Simulation summary

[PET-OMAD-S (machine-learned potential)] body-centered cubic V: elastic constant C11 = 214.2 GPa, elastic constant C12 = 136.2 GPa, elastic constant C44 = -5.29 GPa, largest normal-mode wavenumber at the simulation cell's Brillouin-zone center = 269.4 1/cm [experiment: C11 228.7 GPa (cubic, single crystal, 300 K), C12 119 GPa (cubic, single crystal, 293 K), C44 43.15 GPa (cubic, single crystal, 300 K)]
[hybrid DFT (HSE06)] Al2GaB2P5 (No. 8), uniaxial strain ε = +4.5% along [010]: unit-cell parameter a = 18.98 Å, lattice constant b = 3.721 Å, lattice parameter c = 4.991 Å, crystallographic density Dx = 2.930 g/cm³, average distance from each atom to its closest neighbor = 2.123 Å, shortest bond length from Ga to its first coordination sphere = 2.329 Å
[DFT (r2SCAN)] Sr6PaO8 (No. 225): electron DOS effective mass = 1.4 m_e, effective DOS Nc (T = 300 K) = 4.3e+19 cm^-3, energy separation to the next conduction band of the same spin = 0.00 eV, hole effective mass = 4.7 m_e, valence-band density-of-states effective mass = 2.9 m_e, effective density of states at the valence band edge at 300 K = 1.3e+20 cm^-3
[r2SCAN with HSE06 band edges] luzonite-type InGa3N4, O substitutional on N (O_N), atomic chemical potentials pinned by the products of host decomposition: defect formation energy at the valence band maximum (q = +1) = -1.30 eV, defect formation energy at the valence band maximum (q = 0) = 0.83 eV
[DFT (r2SCAN)] ScPdGa (No. 62): Sc phonon band center = 179 1/cm, Pd phonon band center = 120 1/cm, Ga phonon band center = 157 1/cm
[DFT (r2SCAN)] In2GaAlN4 (No. 44), (001) plane strained biaxially by +2%, remaining dimensions unchanged: me* = 0.13 m_e
[DFT (r2SCAN)] K3AgF4 (No. 139): E above hull = 23 meV/atom, atomization energy per atom = 3.59 eV/atom, crystallographic density Dx = 3.54 g/cm³
[DFT (r2SCAN)] chalcopyrite CuAlS2: compression modulus = 88 GPa [experiment: bulk modulus 94 GPa (chalcopyrite)]
[r2SCAN+U+rVV10] Li2MnI4 (No. 121): magnetic moment per atom = 0.00 Bohr magnetons per atom
[DFT (r2SCAN)] K2UTiS6 (No. 8): me* = 2.10 m_e
[HISS] 6R-TaS2: density of states within about 0.4 eV of the Fermi energy = 0.412 states/eV per atom
[r2SCAN with HSE06 band edges] PbUO4 (No. 57), U-on-Pb antisite defect (U_Pb), Δμ at the growth limit of lowest defect ΔHf (remark: further charges may be stable): defect formation energy at the valence band maximum (q = -2) = 5.30 eV
[DFT (r2SCAN)] Rb3Ba2RuO6 (No. 12): mh* (∥ a) = 2.6 m_e, hole effective mass perpendicular to the ab plane = 50 m_e
[DFT (r2SCAN)] olivine-type Mg2SiS4 (No. 62): max. phonon frequency = 594 1/cm, highest Γ-point LO phonon wavenumber = 594 1/cm, DOS-weighted average phonon frequency ωav = 266 1/cm, equivalent Debye temperature for the first phonon frequency moment = 510 K, max. phononic bandgap width = 76 1/cm, zero-point energy correction = 49.5 meV/atom
[r2SCAN + SOC] SrSn2As2 (R-3m), holes (remark: The undoped crystal's own electrons and holes change the coefficient by 10 μV/K or more up to 10¹⁹ per cm³ at 300 K, up to 10²⁰ at 600 K and up to 10²⁰ at 900 K, and the second set's often at heavier doping and lower temperature too. Those values, of which some even have their sign reversed, hang on the gap, and on giving electrons and holes the same relaxation time. r2SCAN usually makes a gap too narrow. HSE06 gives these bands a gap of 0.03 eV): maximum power factor per unit relaxation time (PF/τ) for Seebeck magnitudes ≥ 100 μV/K at 300 K = 4.7 ×10¹⁰ W/(m K² s), maximum power factor per unit relaxation time (PF/τ) for Seebeck magnitudes ≥ 100 μV/K at 900 K = 24 ×10¹⁰ W/(m K² s)
[DFT (r2SCAN)] SrBiPuO6 (P-31c): E above hull = 88 meV/atom, atomization energy per atom = 5.00 eV/atom, crystallographic density Dx = 7.11 g/cm³, ΔEf with SOC = -2.304 eV/atom
[hybrid DFT (HSE06)] CdBeTe2 (No. 122), F substitutional on Te (F_Te): (−1/+1) transition level above the valence band = 1.29 eV, (−1/+1) transition level below the conduction band = 1.45 eV, (−3/−1) transition level above the valence band = 2.62 eV, (−3/−1) transition level below the conduction band = 0.12 eV
[r2SCAN+D3(BJ)] Au4Ag (No. 12), In substitutional on Au (In_Au), 1 in every 24 substituted: ΔE_sub = -0.45 eV
[DFT (r2SCAN)] YbPdZn (Pnma): Yb 5d electron count per atom (filled states) = 2.0, ytterbium 5d band centre (filled states only, Fermi level at zero) = -2.87 eV, Yb 4f electron count per atom (filled states) = 13.7, ytterbium 4f band centre (filled states only, Fermi level at zero) = -0.33 eV, Pd 4d electron count per atom (filled states) = 9.4, palladium 4d band centre (filled states only, Fermi level at zero) = -3.35 eV
[DFT (r2SCAN)] La2Cu5Ga (Cmcm): mean net atomic charge of La from Bader analysis = 1.44 e, mean net atomic charge of Cu from Bader analysis = -0.43 e, mean net atomic charge of Ga from Bader analysis = -0.75 e
[DFT (r2SCAN)] Hf4Cu2Zn5 (No. 10): CIELAB lightness = 79, redness (a*) = 4, b* value = 5, CIELAB chroma C* = 6
[r2SCAN+rVV10 with HSE06 band edges] GeAs4Te7 (P-3m1), Te vacancy, site 2d at 1/3 2/3 0.65, in the growth that favours it most (remark: further charges may be stable): formation energy ΔEf with the Fermi level at the center of the bandgap = 0.93 eV
[r2SCAN shifted to the HSE06 gap] Tl6TeO6 (No. 148): RI at 589 nm (polarization ⊥ c) = 2.87, index of refraction for c-polarized light (589 nm) = 2.79
[HSE06+BSE] SiH4 (I-43m), -0.8% biaxial strain in the (111) plane: binding energy of the first direct exciton = 1.904 eV, energy of the first bright exciton = 6.407 eV, refractive index n at 589 nm with electron-hole interaction = 1.726